Within r2SCAN+rVV10, C8F15N3Si6 in No. 143 is found to have a conventional cell volume (64 atoms) of 787.8 Å³. Within HSE06, MgTi2Mo in P4/mmm is found to have a conventional cell volume of 70.88 Å³ and a number of formula units Z of 1. Within r2SCAN+D3(BJ), GeS4Si3 in No. 8 is found to have a conventional cell volume of 360.4 Å³ and a number of formula units Z of 2. Li2NiSi in No. 216 was studied in r2SCAN, where its conventional cell volume equals 182.1 Å³ and its number of formula units Z equals 4. Ba2InO6Pu in No. 225 was studied in r2SCAN, where its conventional cell volume equals 624.4 Å³ and its number of atoms in the cell equals 40. Within rev-vdW-DF2, PdGeI6 in R-3 is found to have a conventional cell volume (hexagonal axes) of 908.9 Å³, a number of formula units Z of 3 and a volume per atom of 37.87 Å³. Cu8GeO16Si3 in No. 115 was studied in r2SCAN+U, where its conventional cell volume (28 atoms) equals 289.0 Å³. Rh4Sc5Si10 in No. 127 was studied in r2SCAN, where its conventional cell volume equals 616.0 Å³ and its number of formula units Z equals 2. Eu2Co(SO4)2(TeO3)2 in P-1 was studied in r2SCAN+U, where its conventional cell volume equals 294.0 Å³ and its number of atoms in the cell equals 21. Se8Si2TaY in No. 119 was studied in PBEsol, where its conventional cell volume equals 591.0 Å³ and its number of atoms in the cell equals 24. Within r2SCAN+rVV10, ordered InTe0.5Se0.5 in No. 160 is found to have a conventional cell volume (hexagonal axes) of 392.5 Å³ and a number of atoms in the cell of 12. Within r2SCAN, Ce2ZrO6 in P-3m1 is found to have a conventional cell volume of 113.2 Å³, a number of formula units Z of 1 and a volume per atom of 12.58 Å³. Rh4Pt6NiRu in P-1 was studied in PET-OMat-S (machine-learned potential), where its conventional cell volume equals 174.9 Å³, its number of formula units Z equals 1 and its volume per atom equals 14.58 Å³. Mn2FeSi in F-43m was studied in r2SCAN+rVV10 (remark: not the ground state), where its conventional cell volume equals 190.2 Å³ and its number of atoms in the cell equals 16. Nb2CO in R-3m was studied in PBE, where its conventional cell volume (hexagonal axes) equals 138.9 Å³, its number of atoms in the cell equals 12 and its volume per atom equals 11.57 Å³. Within r2SCAN+rVV10, Bi2SO5 in Cc is found to have a conventional cell volume (128 atoms) of 1786 Å³. Within r2SCAN, K2PdS2 in No. 36 is found to have a conventional cell volume of 498.4 Å³, a number of atoms in the cell of 20 and a volume per atom of 24.92 Å³. CuCN in R3m was studied in r2SCAN+D3(BJ), where its conventional cell volume (hexagonal axes) equals 133.5 Å³ and its number of atoms in the cell equals 9. Hg2Ir2La5 in No. 64 was studied in r2SCAN, where its conventional cell volume equals 1039 Å³ and its number of formula units Z equals 4. Within TPSS, HfO3Sn in No. 11 is found to have a conventional cell volume of 145.1 Å³, a number of atoms in the cell of 10 and a volume per atom of 14.51 Å³. Within r2SCAN+rVV10, K2Ca(OH)2Se·6H2O in P4mm is found to have a conventional cell volume (26 atoms) of 247.0 Å³. Within HSE06, As3Ga3Se2Te4 in No. 2 is found to have a conventional cell volume (12 atoms) of 297.9 Å³. KNa3Se6Zr2 in No. 12 was studied in r2SCAN+rVV10, where its conventional cell volume (24 atoms) equals 595.2 Å³. Ag2BrCl3Na2 in No. 25 was studied in PBE, where its conventional cell volume (8 atoms) equals 188.0 Å³ and its volume per atom equals 23.50 Å³.